First-principles data

Q: What does r²SCAN + spin-orbit coupling give for NbCoNi6 (C2/m)?
A: The orbital moment μL of Nb for b-axis magnetisation is -0.004 Bohr magnetons and the orbital moment μL of Co for b-axis magnetisation is 0.085 Bohr magnetons.

Task: estimate the r2SCAN result for TiRhAl (P-62m).
Answer: modulus of rigidity 70.1 GPa, Young modulus 185 GPa, Poisson's ratio 0.32, density 6.58 g/cm^3, bulk modulus −V(∂P/∂V) 171 GPa and universal elastic anisotropy (AU) 0.20

Task: estimate the r2SCAN result for NiPtP (P21/m).
Answer: real part of the dielectric function at 633 nm -2.8 and Im(ε) at 633 nm 15

Q: What does r2SCAN give for a (100)-oriented HfNi2B2 surface (I4/mmm) (t_film = 10.2 Å)?
A: The electron work function is 4.48 eV.

Task: estimate the r²SCAN+rVV10 result for C13H7F4N (Pc).
Answer: electron effective mass m* 5.50 mₑ

Task: estimate the r2SCAN result for Co3RhPd (Cmcm).
Answer: plasma frequency 4.62 eV, root-mean-square Fermi velocity 3.62 ×10⁵ m/s, figure of merit ρ0λ 11.3 ×10⁻¹⁶ Ω m², lowest free-carrier plasma energy 4.19 eV, Drude plasma energy (maximum over directions) 5.19 eV and best-axis ρλ 8.83 ×10⁻¹⁶ Ω m²

Q: What does rVV10 give for TiPt2S3Se3 (P3m1) (biaxially strained by -4.5% in the (0001) plane, cell otherwise fixed)?
A: The average DOS within approximately ±0.2 eV of the Fermi level is 0.172 states/eV per atom, the strain energy per atom is 52.70 meV atom⁻¹ and the mean in-plane stress (negative in compression) is -9.553 GPa.

Task: estimate the HSE06 result for PrCoAl4 (Pmma).
Answer: ni(300 K) 5.3e+20 cm^-3, ni(600 K) 6e+20 cm^-3 and ni(900 K) 7.3e+20 cm^-3

Task: estimate the r²SCAN+U result for Ag2Mn3O8 (C2/m).
Answer: plasma frequency 0.88 eV, root-mean-square Fermi velocity 1.27 ×10⁵ m/s, figure of merit ρ0λ 86.8 ×10⁻¹⁶ Ω m², lowest free-carrier plasma energy 0.72 eV, Drude plasma energy (maximum over directions) 1.14 eV and best-axis ρλ 56.0 ×10⁻¹⁶ Ω m²

Q: What does r2SCAN give for Mg2InTaO6 (R3)?
A: The high-frequency dielectric constant ε∞ (r2SCAN) is 3.96.

Q: What does r²SCAN+rVV10 give for Li5Ti7Os6 (P4/mmm)?
A: The enthalpy of formation is -0.46 eV/atom.

Q: What does r2SCAN give for La2Cu2Au (C2/m)?
A: The lightness (L*) is 79, the colour parameter a* is 3, the CIELAB yellow-blue coordinate b* is 13 and the C*ab is 14.